DFT results

DFT (r2SCAN) predicts that Sr2Ag3In6 (space group P-62m) has a volume of 26.4 Å³ per atom.
DFT (r2SCAN) gives tetragonal Lu4Ti2MgZnN2 (space group #139) (cell parameters taken from Sc4Ti2MgZnN2) a lowest optical phonon at the zone centre (negative if imaginary) of -36.69 cm⁻¹.
DFT (r2SCAN) predicts that tetragonal CrRu5Ga4 (space group #123) has a log moment slope with log volume of 3.49 and a hydrostatic bulk modulus of 226 GPa.
r2SCAN+rVV10 gives triclinic Fr2PSe5 (space group #2) an electrons per atom (filled shells, P 3p) of 3.0, an electrons per atom (filled shells, Se 4p) of 4.5 and a band centre from the valence band top (filled shells, Se 4p) of -2.07 eV.
r2SCAN+rVV10 predicts that a-(HfO2)0.52(ZrO2)0.31(SiO2)0.17 (remark: a learned potential made the glass) has a Cahill-Pohl minimum thermal conductivity at 300 K of 0.94 W/(m K), a Cahill-Pohl minimum thermal conductivity at high temperature of 1.0 W/(m K), a longitudinal speed of sound of 4.97 km/s and a transverse speed of sound of 2.61 km/s.
HSE06 with spin–orbit coupling predicts that electron transport in orthorhombic NbRhSi (space group #62) has a Seebeck coefficient at 600 K (doping 1e+18 per cm³) of 9 μV/K, a Seebeck coefficient at 600 K (doping 1e+19 per cm³) of 9 μV/K, a Seebeck coefficient at 600 K (doping 1e+20 per cm³) of 8 μV/K and a Seebeck coefficient at 600 K (doping 1e+21 per cm³) of -10 μV/K.
r2SCAN+rVV10 shifted to the HSE06 gap gives orthorhombic CuHgSI (space group #33) a refractive index at long wavelengths of 2.62, an electronic permittivity of 6.85, a refractive index at 589 nm of 2.99, a birefringence at long wavelengths of 0.202, a birefringence at 589 nm of 0.394 and an onset of direct absorption at 1 per μm of 1.87 eV.
DFT (r2SCAN) predicts that La8Cu3O16 (space group P-1) has a volume of 13.7 Å³ per atom.